Calculated properties

Formula & Symmetry & Theory & Result \\
\hline
tetragonal Zr₂RuPt₃Si₄ & P-4m2 & DFT (r2SCAN) & Fermi-level DOS including spin-orbit effects 0.31 per eV per atom; binding energy per atom relative to free atoms (SOC included) 6.11 eV atom⁻¹ \\
tetragonal AgAuGa₄ & P4/mmm & DFT (r2SCAN) & Fermi-level DOS including spin-orbit effects 0.29 per eV per atom \\